| crystal | symmetry | system | functional | remark | result |
|---|---|---|---|---|---|
| Pt2PTe2 | P63/mmc | - | r²SCAN+rVV10 | - | V/N 21.3 Å³ per atom |
| Ni2P | Pnma | - | r²SCAN | - | V$_{zz}$ at the P nucleus -2.02 ×10²¹ V/m²; EFG asymmetry parameter η at the P site 0.88 |
| hexagonal ZnMn$_4$C$_2$P | P$\bar{6}$m2 | - | r²SCAN | - | V$_{zz}$ at the Zn nucleus -6.68 ×10²¹ V/m²; EFG asymmetry parameter η at the Zn site 0.00; absolute value of eQV_zz/h at the zinc nucleus 19.7 MHz; highest NQR transition frequency for Zn 5.91 MHz; V$_{zz}$ at the C nucleus 0.74 ×10²¹ V/m²; EFG asymmetry parameter η at the C site 0.00 |
| orthorhombic InMgLiO$_3$ | Imm2 | - | r²SCAN shifted to the HSE06 gap | - | E$_{onset}$ (direct absorption, α = 1/μm) 4.59 eV; calculated blueshift of the absorption onset from the bandgap 0.39 eV; E$_{onset}$ (direct absorption, α = 10/μm) 5.14 eV; direct contribution to the absorption coefficient at 589 nm 0.00 per μm; ideal PCE at 0.5 μm absorber thickness (direct transitions only) 0.0 % |
| Mo2SeS3 | P3m1 | S 2p3/2 core level | HSE | - | binding energy E$_B$ (E$_{VBM}$ = 0) 161.42 eV |
| tetragonal Bi$_2$SnBa$_7$O$_2$ | I4/mmm | - | r²SCAN+rVV10 | - | shear modulus of elasticity 23.4 GPa; Young's modulus 58.3 GPa; Poisson's ratio 0.25; mass per unit volume 6.07 g/cm3; bulk modulus 38.2 GPa; elastic anisotropy index Aᵁ 0.07 |
| Y2RhZn | P4/mmm | - | r²SCAN | - | width of the hyperbolic region 0.00 eV; average interband contribution to Im(ε) in the 800–2500 nm range 19 |
| Fe2IrSi | P4mm | - | r²SCAN | - | Ir atomic magnetic moment μ(Ir) 0.20 Bohr magnetons; Si atomic magnetic moment μ(Si) -0.06 Bohr magnetons |
| monoclinic GaHgCsS$_3$ | C2/c | - | HSE | - | calculated minimum vertical gap between the valence and conduction bands 2.63 eV |
| orthorhombic Ni$_2$La$_3$Si$_2$ | Immm | - | r²SCAN | - | real part of the dielectric function at 633 nm -0.32; imaginary dielectric function ε$_2$(633 nm) 17 |
| cubic HgRb$_2$Se | Fm$\bar{3}$m | - | mTASK | - | effective mass of electrons 0.47 mₑ |
| orthorhombic BiSb$_5$Te$_8$ | Immm | - | MACE-MPA-0 (machine-learned potential) | - | isotropic aggregate V$_S$ 1.631 km/s; θ$_D$ from the mean sound velocity 166.0 K |
| CdSTe (43.75% Te)/CdSe heterojunction on GaSb(001) | - | - | HSE06 with spin–orbit coupling | - | barrier height for electrons going from the first layer to the second layer -0.245 eV; barrier height for holes going from the first layer to the second layer 0.325 eV; calculated energy gap of the first layer 1.308 eV; calculated energy gap of the second layer 1.388 eV |
| monoclinic In$_2$TlCsBr$_4$ | P2/m | - | PET-OMat-S (machine-learned potential) | - | lowest q = 0 optical phonon frequency ν$_{opt}$ (minus sign if imaginary) -34.53 cm⁻¹ |
| anatase TiO2 | I41/amd | electrons | PBEsol on HSE06 bands | The power factor isn't converged with the carriers' mesh of wavevectors | high-energy cut-off of the phonon spectrum 112 meV |
| RuZn7 | Fm-3m | - | r²SCAN | - | spontaneous magnetization 0.039 T; DOS spin polarization at E$_F$ 8 % |